First-principles data

compound & space group & case & functional & remark & result \\
\hline
ordered CuAlSe$_{0.5}$S$_{1.5}$ & C2, No. 5 & n-type carriers & r2SCAN with spin–orbit coupling & - & Seebeck coefficient (1e+18 cm⁻³ doping, 300 K) -324 μV K⁻¹; Seebeck coefficient (1e+19 cm⁻³ doping, 300 K) -148 μV K⁻¹; Seebeck coefficient (1e+20 cm⁻³ doping, 300 K) -72 μV K⁻¹ \\
Al(110) (Fm$\bar{3}$m)/BiS$_{2}$(110) (C2/m) junction & - & - & r2SCAN+rVV10 & - & shortest nearest-neighbour distance across the interface 2.24 Å; interfacial dipole energy -0.177 eV \\
calcium difluoride & Fm$\bar{3}$m, No. 225 & Na substitutional on Ca neighboring a Ca monovacancy & PBE0 & - & association energy (positive = bound) for Na$_\text{Ca}^{-1}$ + V$_\text{Ca}^{-1}$ → (Na$_\text{Ca}$-V$_\text{Ca}$)$^{-2}$ -0.12 eV \\
CuScGeTe3 & Cmcm & - & r2SCAN+rVV10 & - & minimum copper–tellurium bond distance d$_{min}$ 2.61 Å; minimum copper–germanium bond distance d$_{min}$ 2.80 Å; minimum scandium–tellurium bond distance d$_{min}$ 2.92 Å \\
SrThP2S8 & P42/mbc & - & r2SCAN+rVV10 & - & enthalpy of formation -1.25 eV per atom \\
ordered Al$_{0.5}$Ga$_{0.5}$Se & Cm, No. 8 & - & r2SCAN+D3(BJ) & - & density 4.232 g/cc; average nearest-neighbour interatomic distance 2.436 Å; lattice parameter a 16.73 Å; lattice constant b 3.762 Å; lattice constant c 9.900 Å; angle between the a and c axes of the conventional cell 105.8 ° \\
CdSnS$_{2}$ & C2, No. 5 & in the unit cell of SnHgS$_{2}$ & TM & - & theoretical electronic band gap 0.50 eV \\
BiThTe & P4/nmm & - & r2SCAN+rVV10 & - & average interband dielectric loss factor ε″ over the 800–2500 nm band 8.4 \\
Ir$_{6}$Mo$_{5}$Ta & Pmm2, No. 25 & - & MS1 & doubtful: it includes the strain energy of another functional's geometry & energy of mixing ΔE$_{mix}$ (reference states: MoIr and TaIr, both in space group Pmma) -7.822 meV atom⁻¹ \\
GaMnLa$_{3}$Se$_{7}$ & P6$_{3}$, No. 173 & - & r2SCAN+rVV10 and HSE06 & - & optical dielectric constant 7.42; ionic contribution to the dielectric constant 10.8; refractive index (RI) 2.72; optical birefringence 0.028; electronic zero-frequency reflectivity R(0) 0.214; high-frequency polarizability α$_{∞}$ 50.0 Å³ per formula unit \\
HfTe4 & P4/mcc & - & DFT (r2SCAN) & - & phonon energy at which the cumulative resistivity at 77 K reaches 50% of its total 7.7 meV \\
Mo8NbW & P-1 & - & PET-OMat-S (machine-learned potential) & - & min. optical phonon freq. at Γ (imag. as negative) 137.3 1/cm \\
In$_{2}$Cd$_{4}$Mg$_{13}$Te$_{18}$ & Pmm2, No. 25 & (100) facet & DFT (r2SCAN) & - & surface energy 0.22 J m-2 \\
Hg$_{2}$PdZr & P4/mmm, No. 123 & - & DFT (LDA) & doubtful & mean Fermi speed 3.861 10⁵ m/s \\
SnMgTm & I4/mmm, No. 139 & - & DFT (r2SCAN) & - & DOS at E$_{F}$ 0.30 per eV per atom \\
Ga$_{2}$Au$_{2}$Ce & I4/mmm, No. 139 & - & OFR2 & - & net magnetization 0.20 μB/atom \\